Formula  Space group  Method  Result
La2Ir3Pd2B4  Fmmm, no. 69  r2SCAN  bare Drude plasma energy 3.13 eV; minimum principal-axis bare plasma energy ħω_p,min 2.55 eV; position of the lowest plasmon resonance 13.12 eV; solar-weighted absorptance of an optically thick sample 50 %; T_vis of a 10 nm film 34 %; width of the hyperbolic frequency range 0.00 eV
TaRu2Pt  P4/mmm, no. 123  r2SCAN  bare Drude plasma energy 5.89 eV; minimum principal-axis bare plasma energy ħω_p,min 5.24 eV; position of the lowest plasmon resonance 13.59 eV; solar-weighted absorptance of an optically thick sample 38 %; T_vis of a 10 nm film 10 %; width of the hyperbolic frequency range 0.00 eV
Ba2YS3  P-3m1  r2SCAN+rVV10  bare Drude plasma energy 3.12 eV; minimum principal-axis bare plasma energy ħω_p,min 1.87 eV; position of the lowest plasmon resonance 1.67 eV; interband transition threshold 0.33 eV; optical transparency window width ΔE above the plasmon 1.68 eV; solar-weighted absorptance of an optically thick sample 62 %
Tb5Tl3  P63/mcm, no. 193  r2SCAN  bare Drude plasma energy 1.76 eV; minimum principal-axis bare plasma energy ħω_p,min 1.55 eV; position of the lowest plasmon resonance 12.60 eV; solar-weighted absorptance of an optically thick sample 49 %; T_vis of a 10 nm film 29 %; width of the hyperbolic frequency range 0.00 eV
NbIrP  P-62m, no. 189  r2SCAN  bare Drude plasma energy 2.17 eV; minimum principal-axis bare plasma energy ħω_p,min 2.12 eV; position of the lowest plasmon resonance 23.04 eV; solar-weighted absorptance of an optically thick sample 46 %; T_vis of a 10 nm film 22 %; width of the hyperbolic frequency range 0.00 eV
Sc5HfZr2  Pbam, no. 55  r2SCAN  bare Drude plasma energy 2.15 eV; minimum principal-axis bare plasma energy ħω_p,min 1.93 eV; position of the lowest plasmon resonance 14.70 eV; Q_LSP (−ε′/ε″) at 633 nm 0.27; solar-weighted absorptance of an optically thick sample 40 %; T_vis of a 10 nm film 30 %
SmTe3  Cmcm, no. 63  r2SCAN+rVV10  bare Drude plasma energy 5.87 eV; minimum principal-axis bare plasma energy ħω_p,min 0.63 eV; position of the lowest plasmon resonance 16.41 eV; Q_LSP (−ε′/ε″) at 633 nm 0.94; solar-weighted absorptance of an optically thick sample 43 %
SrCaAg  C2/m  r2SCAN  bare Drude plasma energy 4.11 eV; minimum principal-axis bare plasma energy ħω_p,min 3.97 eV; position of the lowest plasmon resonance 7.60 eV; Q_LSP (−ε′/ε″) at 633 nm 1.8; solar-weighted absorptance of an optically thick sample 31 %; T_vis of a 10 nm film 61 %